Zn2(AsO4)(OH) (space group No. 2) was studied in r2SCAN+rVV10, where its volume of the unit cell (Z = 2) equals 203.2 Å³. delta-MoN (space group P63mc) was studied in DFT-PBE, where its volume of the conventional unit cell (Z = 8) equals 161.9 Å³. In4BP5 (space group No. 119) was studied in LAK, where its volume of the conventional unit cell equals 467.9 Å³ and its number of formula units Z equals 2. Ta2CuAl (space group No. 139) was studied in SCAN, where its unit cell volume (8 atoms) equals 122.7 Å³ and its volume per atom equals 15.33 Å³. EuAuSb (space group No. 194) was studied in HSE06+D3, where its unit cell volume (6 atoms) equals 152.1 Å³ and its volume per atom equals 25.35 Å³. Within r2SCAN+D3(BJ), Mo4S3Se4Te (space group No. 8) is found to have a volume of the unit cell of 482.2 Å³, a number of formula units Z of 2 and a volume per atom of 20.09 Å³. BaY2O4 (barium yttrium oxide) (space group No. 227) was studied in DFT-r2SCAN, where its cell volume V equals 987.3 Å³ and its number of atoms in the cell equals 56. Ca2TiNbO6 (space group P4/mmm) was studied in SevenNet-l3i5 (machine-learned potential), where its conventional cell volume equals 125.8 Å³, its number of formula units Z equals 1 and its volume per atom equals 12.58 Å³. Sc5TaC4 (space group C2/m) was studied in r2SCAN+rVV10, where its cell volume V (20 atoms) equals 295.0 Å³ and its volume per atom equals 14.75 Å³. TlAgTi2V2O10 (space group No. 33) was studied in r2SCAN+U, where its unit-cell volume equals 954.2 Å³ and its number of formula units Z equals 4. Within rigid-ion Morse (force field), ZrO2 (zirconia) (space group No. 152) is found to have a unit cell volume (Z = 3) of 250.4 Å³ and a volume per atom of 27.82 Å³. Sr2Be(CN)2 (space group I4/mmm) was studied in DFT-r2SCAN, where its cell volume V (14 atoms) equals 229.5 Å³. EuPd (space group No. 63) was studied in DFT-PBEsol, where its cell volume equals 187.5 Å³ and its number of formula units Z equals 4. SrCaGe (space group Pnma) was studied in DFT-PBEsol, where its unit cell volume (12 atoms) equals 356.1 Å³. Within DFT-PBEsol, CrTaTe4 (space group No. 65) is found to have a volume of the conventional unit cell of 320.2 Å³, a number of atoms in the cell of 12 and a volume per atom of 26.69 Å³. Within DFT-r2SCAN, SrCaSb (space group No. 139) is found to have a unit cell volume (12 atoms) of 416.7 Å³ and a volume per atom of 34.72 Å³. FeBe2Al2 (space group No. 12) was studied in DFT-r2SCAN, where its volume of the unit cell equals 123.9 Å³ and its number of atoms in the cell equals 10. Mg2Y2Rh4SnSi3 (space group P1) was studied in DFT-PBEsol, where its cell volume equals 206.4 Å³ and its number of formula units Z equals 1. MgRuSn2 (space group No. 63) was studied in DFT-r2SCAN, where its cell volume V equals 316.8 Å³ and its number of formula units Z equals 4. Within DFT-PBEsol, NaAgLiRhH6 (space group P3m1) is found to have a unit cell volume of 113.4 Å³ and a number of formula units Z of 1. Cu8Si (space group No. 139) was studied in DFT-PBEsol, where its cell volume equals 206.0 Å³, its number of atoms in the cell equals 18 and its volume per atom equals 11.45 Å³. Within r2SCAN+rVV10, CdZnO2 (space group P-4m2) is found to have a unit cell volume of 54.85 Å³, a number of formula units Z of 1 and a volume per atom of 13.71 Å³. GaAlS3 (space group No. 31) was studied in DFT-PBEsol, where its cell volume equals 222.7 Å³ and its number of atoms in the cell equals 10. Hf4CoSi (space group No. 97) was studied in DFT-r2SCAN, where its volume of the conventional unit cell (12 atoms) equals 217.0 Å³ and its volume per atom equals 18.08 Å³. EuCa2Pb4 (space group No. 71) was studied in MACE-MPA-0 (machine-learned potential), where its volume of the unit cell equals 470.3 Å³, its number of formula units Z equals 2 and its volume per atom equals 33.59 Å³. MgPt2Ga2 (space group No. 164) was studied in r2SCAN+rVV10, where its volume of the conventional unit cell (5 atoms) equals 83.45 Å³ and its volume per atom equals 16.69 Å³. Within r2SCAN+rVV10, AlSBr (space group No. 156) is found to have a cell volume V (Z = 1) of 74.19 Å³. Within DFT-r2SCAN, Ba2PaNpO6 (space group No. 225) is found to have a volume of the unit cell (40 atoms) of 710.4 Å³. Y2Ir2In (space group No. 71) was studied in DFT-PBEsol, where its cell volume equals 209.3 Å³, its number of formula units Z equals 2 and its volume per atom equals 20.93 Å³. Within PET-OMat-S+D3(BJ) (machine-learned potential), 3R-ZrCl2 (space group R3m) is found to have a conventional cell volume (hexagonal axes) of 189.2 Å³, a number of atoms in the cell of 9 and a volume per atom of 21.02 Å³. Within r2SCAN+rVV10, Ca3PdBi3 (space group No. 12) is found to have a cell volume V of 797.4 Å³ and a number of atoms in the cell of 28. Within DFT-HSE06, Na3LiPd2C8 (space group Pm) is found to have a cell volume V of 210.7 Å³ and a number of formula units Z of 1.